formula, space group, functional, remark, result
tetragonal BaO2, I4/mmm, DFT-r2SCAN, -, net magnetic moment 0.00 μB per formula unit
Rh2IrZnAl2, "P4/mmm, #123", DFT-r2SCAN, -, magnetic moment 0.00 μB per formula unit
CaPaMo2O8, I-4, r²SCAN+U, -, net magnetic moment per f.u. 3.0 μB
MnInAlS4, "R3m, #160", r²SCAN+rVV10, -, net magnetic moment 0.00 μB/formula unit
dimanganese antimonide, "P4/nmm, #129", DFT-PBEsol, not the ground state, magnetic moment 5.20 μB per formula unit
W3B5, "R32, #155", DFT-r2SCAN, -, net moment 0.00 μB/formula unit
Mg2Ni3AlO8, "R3m, #160", DFT-r2SCAN, -, net magnetic moment 3.00 μB per formula unit
Ru3Co, "Pmm2, #25", revTPSS, another spin order may be lower, net moment 0.61 μB/formula unit
MoBiF6, "R-3, #148", HISS, -, net magnetic moment per f.u. 3.00 μB
HfTaPd6, "P4/mmm, #123", DFT-r2SCAN, -, total spin moment 0.00 μB/formula unit
Ce2Mo2C3, "C2/m, #12", DFT-r2SCAN, -, total magnetic moment 0.00 μB per formula unit
2H-copper aluminum oxide, "P63/mmc, #194", DFT-PBEsol, -, total spin moment 0.00 μB per formula unit